Calculated properties

Compound; Space group; Theory; Result
ZnIr₄La₂Si₃; #115; r2SCAN meta-GGA; "interband ε2 at 3 eV 15; interband ε2 at 5 eV 8.2"
RuMg₇Y₃; #194; r2SCAN meta-GGA; "interband ε2 at 0.5 eV 156; interband ε2 at 0.75 eV 77; interband ε2 at 1 eV 46; interband ε2 at 1.25 eV 28; interband ε2 at 1.5 eV 19; interband ε2 at 2 eV 13"